tetragonal Mg<sub>3</sub>IrPd<sub>2</sub> (space group P4/mmm, no. 123) / DFT-r2SCAN / convex hull distance ΔE<sub>hull</sub> 9 meV per atom / E<sub>coh</sub> 4.02 eV per atom / N(E<sub>F</sub>) 0.28 per eV per atom / bare linear specific-heat coefficient γ<sub>b</sub> 3.96 mJ/(mol K²) / crystallographic density D<sub>x</sub> 8.64 g/cm^3 / SOC-corrected formation energy -0.598 eV per atom
tetragonal VNi<sub>3</sub>Se<sub>4</sub> (space group P-42m, no. 111) / PBEsol+DMFT / coefficient of the T-linear term in the electronic heat capacity 42.208 mJ/(mol K²)
orthorhombic CaV<sub>3</sub>O<sub>7</sub> (space group Pnma, no. 62) / r2SCAN+U / vibrational entropy at 50 K 11 J/(mol K) / vibrational entropy at 100 K 44 J/(mol K) / vibrational entropy at 200 K 124 J/(mol K) / vibrational entropy at 298 K 196 J/(mol K) / vibrational entropy at 600 K 355 J/(mol K) / vibrational entropy at 1000 K 486 J/(mol K)
orthorhombic SrCaCdP<sub>2</sub> (space group Cmc2<sub>1</sub>, no. 36) / r2SCAN+rVV10 / isochoric molar heat capacity at 50 K 36.0 J/(mol K) / isochoric molar heat capacity at 100 K 77.0 J/(mol K) / isochoric molar heat capacity at 200 K 108.0 J/(mol K) / isochoric molar heat capacity at 298 K 116.5 J/(mol K) / isochoric molar heat capacity at 600 K 122.5 J/(mol K) / isochoric molar heat capacity at 1000 K 124.0 J/(mol K)
orthorhombic AcCuPu<sub>2</sub>N<sub>4</sub> (space group Cmcm, no. 63) / DFT-r2SCAN / convex hull distance ΔE<sub>hull</sub> 0.0 meV per atom / E<sub>coh</sub> 5.36 eV per atom / N(E<sub>F</sub>) 0.14 per eV per atom / bare linear specific-heat coefficient γ<sub>b</sub> 2.72 mJ/(mol K²) / crystallographic density D<sub>x</sub> 11.58 g/cm^3 / SOC-corrected formation energy -1.257 eV per atom
rhombohedral PdAg<sub>6</sub> (space group R-3m, no. 166) / PBEsol+DMFT / coefficient of the T-linear term in the electronic heat capacity 4.130 mJ/(mol K²)
tetragonal LaCuBN (space group P4/nmm, no. 129) / DFT-PBEsol / lowest zone-centre optic mode frequency (negative when imaginary) 113.4 cm⁻¹ / mean coefficient of linear thermal expansion at T = 300 K 10.16 ×10⁻⁶ K⁻¹ / overall Grueneisen parameter (T = 300 K) 1.705 / C<sub>P</sub>(T = 300 K) 84.40 J/(mol K) / entropy at 298.15 K 97.68 J/(mol K)
orthorhombic NbB (space group Pnma, no. 62) / PBEsol+DMFT / coefficient of the T-linear term in the electronic heat capacity 1.100 mJ/(mol K²) [lab value: NbB (Cmcm): Sommerfeld coefficient 1.55 mJ/(mol K²)]
C36 HfZn2 (space group P63/mmc) / DFT-r2SCAN / convex hull distance ΔE<sub>hull</sub> 0.0 meV per atom / E<sub>coh</sub> 3.39 eV per atom / N(E<sub>F</sub>) 0.40 per eV per atom / bare linear specific-heat coefficient γ<sub>b</sub> 2.85 mJ/(mol K²) / crystallographic density D<sub>x</sub> 10.62 g/cm^3 / SOC-corrected formation energy -0.285 eV per atom [lab value: HfZn2 (cubic Laves phase (MgCu2 type), Fd-3m): Sommerfeld coefficient 19.8 mJ/(mol K²) (zero field, heat-pulse calorimetry)]
Ca8Ga2Al (space group C2/m) / DFT-r2SCAN / convex hull distance ΔE<sub>hull</sub> 7 meV per atom / E<sub>coh</sub> 2.65 eV per atom / N(E<sub>F</sub>) 0.28 per eV per atom / bare linear specific-heat coefficient γ<sub>b</sub> 7.3 mJ/(mol K²) / crystallographic density D<sub>x</sub> 2.35 g/cm^3
tetragonal HfTiMn<sub>2</sub> (space group P4/mmm, no. 123) / DFT-r2SCAN / convex hull distance ΔE<sub>hull</sub> 78 meV per atom / E<sub>coh</sub> 4.44 eV per atom / N(E<sub>F</sub>) 1.12 per eV per atom / bare linear specific-heat coefficient γ<sub>b</sub> 10.56 mJ/(mol K²) / crystallographic density D<sub>x</sub> 8.53 g/cm^3 / SOC-corrected formation energy -0.072 eV per atom
tetragonal Ca<sub>5</sub>Sb<sub>3</sub>F (space group I4/mcm, no. 140) / r2SCAN+rVV10 / isochoric molar heat capacity at 50 K 78.3 J/(mol K) / isochoric molar heat capacity at 100 K 153.0 J/(mol K) / isochoric molar heat capacity at 200 K 200.7 J/(mol K) / isochoric molar heat capacity at 298 K 213.3 J/(mol K) / isochoric molar heat capacity at 600 K 221.4 J/(mol K) / isochoric molar heat capacity at 1000 K 223.2 J/(mol K)
NiGePoO (space group P4/nmm) / r2SCAN+rVV10 / convex hull distance ΔE<sub>hull</sub> 421 meV per atom / E<sub>coh</sub> 3.97 eV per atom / N(E<sub>F</sub>) 0.30 per eV per atom / bare linear specific-heat coefficient γ<sub>b</sub> 2.80 mJ/(mol K²) / crystallographic density D<sub>x</sub> 7.85 g/cm^3 / SOC-corrected formation energy -0.374 eV per atom
Ir4Ni (space group R-3m), (0001) surface, 10.7 Å film / PBEsol+DMFT / coefficient of the T-linear term in the electronic heat capacity 18.140 mJ/(mol K²)
α-ZrSi (space group Pnma) / PET-MAD, by thermodynamic integration / m.p. (universal ML force field) 2677 K / ΔH<sub>fus</sub> (uMLIP) 95.6 kJ/mol / volume change on melting (universal potential) 8.7 % [lab value: ZrSi (phase not stated): melting point 2150 °C]
orthorhombic Sc<sub>5</sub>ZrAu<sub>6</sub> (space group Immm, no. 71) / DFT-r2SCAN / convex hull distance ΔE<sub>hull</sub> 25 meV per atom / E<sub>coh</sub> 4.66 eV per atom / N(E<sub>F</sub>) 0.67 per eV per atom / bare linear specific-heat coefficient γ<sub>b</sub> 19.1 mJ/(mol K²) / crystallographic density D<sub>x</sub> 10.68 g/cm^3 / SOC-corrected formation energy -0.828 eV per atom